AgGaSeS (I212121) by HSE => unit cell volume 373.9 Å³, number of formula units Z 4, volume per atom 23.37 Å³
BaMgBe4 (P6/mmm) by GGA-PBEsol => unit cell volume 103.5 Å³, number of atoms in the cell 6
cubic AgIBr$_6$ (Fm$\bar{3}$m, #225) by SevenNet-0 (machine-learned potential) => unit cell volume 1334 Å³, number of atoms in the cell 32, volume per atom 41.68 Å³
monoclinic Zr$_5$C$_4$ (C2/m, #12) by r²SCAN => unit cell volume 262.8 Å³, number of atoms in the cell 18